Simulation summary

Ni6SnSb (Pmm2)
functional: DFT-r2SCAN
ε_2 at 0.5 eV excluding the intraband (Drude) term: 54
ε_2 at 0.75 eV excluding the intraband (Drude) term: 37
ε_2 at 1 eV excluding the intraband (Drude) term: 29
ε_2 at 1.25 eV excluding the intraband (Drude) term: 26
ε_2 at 1.5 eV excluding the intraband (Drude) term: 22
ε_2 at 2 eV excluding the intraband (Drude) term: 14

Al5LaY4 (P4/mmm, no. 123)
functional: DFT-r2SCAN
ε_2 at 3 eV excluding the intraband (Drude) term: 15
ε_2 at 5 eV excluding the intraband (Drude) term: 4.0

TaTi8 (I4/mmm, no. 139)
functional: DFT-r2SCAN
ε_2 at 0.5 eV excluding the intraband (Drude) term: 23
ε_2 at 0.75 eV excluding the intraband (Drude) term: 28
ε_2 at 1 eV excluding the intraband (Drude) term: 32
ε_2 at 1.25 eV excluding the intraband (Drude) term: 34
ε_2 at 1.5 eV excluding the intraband (Drude) term: 23
ε_2 at 2 eV excluding the intraband (Drude) term: 17

Ac4Ir2Se (R-3m, no. 166)
functional: r2SCAN+rVV10
ε_2 at 0.5 eV excluding the intraband (Drude) term: 81
ε_2 at 0.75 eV excluding the intraband (Drude) term: 39
ε_2 at 1 eV excluding the intraband (Drude) term: 25
ε_2 at 1.25 eV excluding the intraband (Drude) term: 22
ε_2 at 1.5 eV excluding the intraband (Drude) term: 22
ε_2 at 2 eV excluding the intraband (Drude) term: 10

As2Bi2InPd7 (C2/m, no. 12)
functional: DFT-r2SCAN
ε_2 at 0.5 eV excluding the intraband (Drude) term: 62
ε_2 at 0.75 eV excluding the intraband (Drude) term: 51
ε_2 at 1 eV excluding the intraband (Drude) term: 53
ε_2 at 1.25 eV excluding the intraband (Drude) term: 55
ε_2 at 1.5 eV excluding the intraband (Drude) term: 38
ε_2 at 2 eV excluding the intraband (Drude) term: 21

GeLaZn3 (Cmcm, no. 63)
functional: DFT-r2SCAN
ε_2 at 0.5 eV excluding the intraband (Drude) term: 29
ε_2 at 0.75 eV excluding the intraband (Drude) term: 33
ε_2 at 1 eV excluding the intraband (Drude) term: 30
ε_2 at 1.25 eV excluding the intraband (Drude) term: 26
ε_2 at 1.5 eV excluding the intraband (Drude) term: 21
ε_2 at 2 eV excluding the intraband (Drude) term: 21

Au3Cu (Pm-3m, no. 221)
functional: DFT-r2SCAN
ε_2 at 0.5 eV excluding the intraband (Drude) term: 117
ε_2 at 0.75 eV excluding the intraband (Drude) term: 26
ε_2 at 1 eV excluding the intraband (Drude) term: 9.7
ε_2 at 1.25 eV excluding the intraband (Drude) term: 4.3
ε_2 at 1.5 eV excluding the intraband (Drude) term: 2.1
ε_2 at 2 eV excluding the intraband (Drude) term: 5.0

CuHfZr (Cmcm, no. 63)
functional: DFT-r2SCAN
ε_2 at 3 eV excluding the intraband (Drude) term: 15
ε_2 at 5 eV excluding the intraband (Drude) term: 10

EuYRh2B2N2 (P4mm)
functional: DFT-r2SCAN
ε_2 at 0.5 eV excluding the intraband (Drude) term: 32
ε_2 at 0.75 eV excluding the intraband (Drude) term: 22
ε_2 at 1 eV excluding the intraband (Drude) term: 14
ε_2 at 1.25 eV excluding the intraband (Drude) term: 13
ε_2 at 1.5 eV excluding the intraband (Drude) term: 15
ε_2 at 2 eV excluding the intraband (Drude) term: 11

Ru5Si3 (Pbam, no. 55)
functional: DFT-r2SCAN
ε_2 at 3 eV excluding the intraband (Drude) term: 19
ε_2 at 5 eV excluding the intraband (Drude) term: 9.8

Ca3AgAl3 (C2/m)
functional: DFT-r2SCAN
ε_2 at 3 eV excluding the intraband (Drude) term: 6.0
ε_2 at 5 eV excluding the intraband (Drude) term: 4.8

GaS4Sc6 (Cmcm, no. 63)
functional: DFT-r2SCAN
ε_2 at 3 eV excluding the intraband (Drude) term: 6.3
ε_2 at 5 eV excluding the intraband (Drude) term: 5.7

Ni4Sc5Y (P4/mmm, no. 123)
functional: DFT-r2SCAN
ε_2 at 3 eV excluding the intraband (Drude) term: 12
ε_2 at 5 eV excluding the intraband (Drude) term: 8.7

BCa2Pt6 (Fm-3m, no. 225)
functional: DFT-r2SCAN
ε_2 at 3 eV excluding the intraband (Drude) term: 14
ε_2 at 5 eV excluding the intraband (Drude) term: 5.7

CNS2Sc4 (P2/m, no. 10)
functional: DFT-r2SCAN
ε_2 at 0.5 eV excluding the intraband (Drude) term: 1.1
ε_2 at 0.75 eV excluding the intraband (Drude) term: 0.31
ε_2 at 1 eV excluding the intraband (Drude) term: 0.16
ε_2 at 1.25 eV excluding the intraband (Drude) term: 0.20
ε_2 at 1.5 eV excluding the intraband (Drude) term: 0.44
ε_2 at 2 eV excluding the intraband (Drude) term: 2.0

ScZnGa (P63/mmc)
functional: DFT-r2SCAN
ε_2 at 3 eV excluding the intraband (Drude) term: 14
ε_2 at 5 eV excluding the intraband (Drude) term: 13

C4CuTi6 (Cmcm, no. 63)
functional: DFT-r2SCAN
ε_2 at 0.5 eV excluding the intraband (Drude) term: 57
ε_2 at 0.75 eV excluding the intraband (Drude) term: 44
ε_2 at 1 eV excluding the intraband (Drude) term: 35
ε_2 at 1.25 eV excluding the intraband (Drude) term: 23
ε_2 at 1.5 eV excluding the intraband (Drude) term: 17
ε_2 at 2 eV excluding the intraband (Drude) term: 15

BaAg2BiSb (P4/nmm)
functional: r2SCAN+rVV10
ε_2 at 3 eV excluding the intraband (Drude) term: 15
ε_2 at 5 eV excluding the intraband (Drude) term: 6.5

AsRh5Zr2 (Pbam, no. 55)
functional: DFT-r2SCAN
ε_2 at 0.5 eV excluding the intraband (Drude) term: 57
ε_2 at 0.75 eV excluding the intraband (Drude) term: 38
ε_2 at 1 eV excluding the intraband (Drude) term: 30
ε_2 at 1.25 eV excluding the intraband (Drude) term: 34
ε_2 at 1.5 eV excluding the intraband (Drude) term: 31
ε_2 at 2 eV excluding the intraband (Drude) term: 28

Al3Pt4Y (R-3m, no. 166)
functional: DFT-r2SCAN
ε_2 at 0.5 eV excluding the intraband (Drude) term: 29
ε_2 at 0.75 eV excluding the intraband (Drude) term: 39
ε_2 at 1 eV excluding the intraband (Drude) term: 48
ε_2 at 1.25 eV excluding the intraband (Drude) term: 38
ε_2 at 1.5 eV excluding the intraband (Drude) term: 29
ε_2 at 2 eV excluding the intraband (Drude) term: 20

AlGa2Hf2 (Fdd2, no. 43)
functional: DFT-r2SCAN
ε_2 at 0.5 eV excluding the intraband (Drude) term: 51
ε_2 at 0.75 eV excluding the intraband (Drude) term: 32
ε_2 at 1 eV excluding the intraband (Drude) term: 30
ε_2 at 1.25 eV excluding the intraband (Drude) term: 20
ε_2 at 1.5 eV excluding the intraband (Drude) term: 24
ε_2 at 2 eV excluding the intraband (Drude) term: 20

Y2PtIn8 (P4/mmm)
functional: DFT-r2SCAN
ε_2 at 3 eV excluding the intraband (Drude) term: 12
ε_2 at 5 eV excluding the intraband (Drude) term: 6.2

AgRhSc2 (P4/mmm, no. 123)
functional: DFT-r2SCAN
ε_2 at 0.5 eV excluding the intraband (Drude) term: 39
ε_2 at 0.75 eV excluding the intraband (Drude) term: 27
ε_2 at 1 eV excluding the intraband (Drude) term: 15
ε_2 at 1.25 eV excluding the intraband (Drude) term: 11
ε_2 at 1.5 eV excluding the intraband (Drude) term: 10
ε_2 at 2 eV excluding the intraband (Drude) term: 7.5

MgRh2Zr (P4/mmm, no. 123)
functional: DFT-r2SCAN
ε_2 at 3 eV excluding the intraband (Drude) term: 11
ε_2 at 5 eV excluding the intraband (Drude) term: 13

HfTiInC (P63mc)
functional: DFT-r2SCAN
ε_2 at 0.5 eV excluding the intraband (Drude) term: 22
ε_2 at 0.75 eV excluding the intraband (Drude) term: 26
ε_2 at 1 eV excluding the intraband (Drude) term: 29
ε_2 at 1.25 eV excluding the intraband (Drude) term: 18
ε_2 at 1.5 eV excluding the intraband (Drude) term: 21
ε_2 at 2 eV excluding the intraband (Drude) term: 20

Sr2HgBiP (P21/m)
functional: r2SCAN+rVV10
ε_2 at 0.5 eV excluding the intraband (Drude) term: 3.0
ε_2 at 0.75 eV excluding the intraband (Drude) term: 2.5
ε_2 at 1 eV excluding the intraband (Drude) term: 2.8
ε_2 at 1.25 eV excluding the intraband (Drude) term: 4.0
ε_2 at 1.5 eV excluding the intraband (Drude) term: 7.8
ε_2 at 2 eV excluding the intraband (Drude) term: 14

Hf2Pd9Pt (P4/mmm)
functional: DFT-r2SCAN
ε_2 at 3 eV excluding the intraband (Drude) term: 21
ε_2 at 5 eV excluding the intraband (Drude) term: 7.7

Au5GaY6 (Immm, no. 71)
functional: DFT-r2SCAN
ε_2 at 3 eV excluding the intraband (Drude) term: 8.8
ε_2 at 5 eV excluding the intraband (Drude) term: 5.9

terbium trihydride (Fm-3m, no. 225)
functional: DFT-r2SCAN
ε_2 at 0.5 eV excluding the intraband (Drude) term: 14
ε_2 at 0.75 eV excluding the intraband (Drude) term: 7.7
ε_2 at 1 eV excluding the intraband (Drude) term: 6.2
ε_2 at 1.25 eV excluding the intraband (Drude) term: 6.2
ε_2 at 1.5 eV excluding the intraband (Drude) term: 7.2
ε_2 at 2 eV excluding the intraband (Drude) term: 14

Al2Au3Ca2 (Cmcm, no. 63)
functional: DFT-r2SCAN
ε_2 at 0.5 eV excluding the intraband (Drude) term: 103
ε_2 at 0.75 eV excluding the intraband (Drude) term: 59
ε_2 at 1 eV excluding the intraband (Drude) term: 38
ε_2 at 1.25 eV excluding the intraband (Drude) term: 26
ε_2 at 1.5 eV excluding the intraband (Drude) term: 19
ε_2 at 2 eV excluding the intraband (Drude) term: 9.9

Cu3LaSi (Cmcm, no. 63)
functional: DFT-r2SCAN
ε_2 at 3 eV excluding the intraband (Drude) term: 11
ε_2 at 5 eV excluding the intraband (Drude) term: 8.0

Mg2Pd5SnSi2 (P4/mbm)
functional: DFT-r2SCAN
ε_2 at 3 eV excluding the intraband (Drude) term: 8.2
ε_2 at 5 eV excluding the intraband (Drude) term: 6.6